LDA gives the technetium hydride Tc2H (No. 162) a reflectance at 58.4 nm by TDDFT of 35.2 %, a reflectance at 30.4 nm by TDDFT of 0.83 %, a depth of absorption at 58.4 nm by TDDFT of 4.3 nm and a depth of absorption at 30.4 nm by TDDFT of 13.5 nm.

r2SCAN predicts that AlAsO4 (No. 13) has a reflectance at 58.4 nm by TDDFT of 25.2 %, a reflectance at 30.4 nm by TDDFT of 1.08 %, a depth of absorption at 58.4 nm by TDDFT of 4.6 nm and a depth of absorption at 30.4 nm by TDDFT of 21.5 nm.